TiNiSi-type PdYbSb was studied in DFT-r2SCAN, where its unsigned quadrupole coupling constant (QCC) of Sb equals 116 MHz and its Sb NQR frequency ν_NQR (highest line) equals 34.3 MHz.

Within DFT-r2SCAN, Pb2TeO5 [C2/c] is found to have a phonon free energy Fph(50 K) of 55 meV per atom, a phonon free energy Fph(100 K) of 51 meV per atom, a phonon free energy Fph(200 K) of 36 meV per atom, a phonon free energy Fph(298 K) of 13 meV per atom, a phonon free energy Fph(600 K) of -97 meV per atom and a phonon free energy Fph(1000 K) of -298 meV per atom.

Within r2SCAN+rVV10, Na3GaBr4 [Cmmm] is found to have an effective electron mass in the a direction of 0.50 m0, an effective mass of electrons along the crystallographic c axis of 0.53 m0 and an electron effective mass me* along the b direction of 0.77 m0.

Within QSGW, HgCaO2 [R-3m] is found to have a QSGW direct band gap of 6.31 eV.

Within DFT-r2SCAN, U3YP4 [Cmmm] is found to have a magnetic moment of 1.0 μB/atom.

SrPd2InGa2 [P-3m1] was studied in DFT-r2SCAN, where its electron occupation of the 4d subshell per palladium atom equals 9.3, its Pd 4d-band center vs. EF (occupied states) equals -3.37 eV, its electron occupation of the 5s subshell per indium atom equals 1.0, its In 5s-band center vs. EF (occupied states) equals -6.46 eV, its electron occupation of the 5p subshell per indium atom equals 2.0 and its In 5p-band center vs. EF (occupied states) equals -4.16 eV.

Within DFT-r2SCAN, Rh2TaSr [P4/mmm] is found to have a nearest-neighbour Ta–Rh distance of 2.68 angstrom and a shortest Sr–Sr distance of 3.20 angstrom.

Within DFT-r2SCAN, the (110) face of Al3Th2Si [Pmm2] is found to have an E_vac − EF of 3.8 eV.

Pmc21 ScAlN2(010) [wurtzite (10-10)] on R3m InSe(0001) was studied in r2SCAN+rVV10, where its ideal work of separation equals 0.576 J/m2, its shortest nearest-neighbor distance across the interface equals 3.08 angstrom and its interfacial dipole equals -0.589 eV.

Within r2SCAN+rVV10, K4Ac3NpS8 [R-3m] is found to have an unsigned on-site spin magnetic moment (Np, w/ SOC) of 3.57 μ_B and a total spin magnetic moment with spin-orbit coupling of 3.87 μB per formula unit.

Ba3Li2NaH9 [P-3m1] was studied in DFT-r2SCAN, where its root-mean-square displacement of hydrogen along the c axis at 298 K equals 0.172 angstrom and its rms displacement of H perpendicular to c at 298 K equals 0.171 angstrom.

Within r2SCAN+rVV10 shifted to the HSE06 gap, K2InAlSe4 [I-4] is found to have a refractive index perpendicular to the c axis at 589 nm of 2.38 and a refractive index nc at 589 nm of 2.23.